First-principles data

DFT (r2SCAN) gives MgAu2Se4 in I41/a a unit cell volume of 625.7 Å³ and a number of atoms in the cell of 28. r2SCAN+D3(BJ) gives rhombohedral H$_3$OI in R3m a cell volume V (hexagonal axes) of 245.9 Å³, a number of formula units Z of 3 and a volume per atom of 16.40 Å³. DFT-PBE predicts that tetragonal lithium zinc thiophosphate (LiZnPS$_4$) in I$\bar{4}$ has a volume of the conventional unit cell (Z = 2) of 307.6 Å³. PET-OMAD-S (machine-learned potential) gives orthorhombic cadmium antimonide (CdSb) in Pbca a unit cell volume (16 atoms) of 452.7 Å³. rVV10 gives orthorhombic CoMnO$_2$F$_2$ in Cmmm (remark: not the ground state) a cell volume (Z = 2) of 130.0 Å³ and a volume per atom of 10.83 Å³. PET-OMat-S (machine-learned potential) gives tetragonal Sr$_4$IrRu in P4/mmm a unit-cell volume (Z = 1) of 192.7 Å³. DFT-PBE predicts that tetragonal Al$_5$Sb$_4$As in I$\bar{4}$ has a volume of the unit cell (20 atoms) of 575.5 Å³ and a volume per atom of 28.78 Å³. DFT (r2SCAN) gives cubic BaRhP in P2$_1$3 a unit cell volume (Z = 4) of 274.6 Å³ and a volume per atom of 22.88 Å³.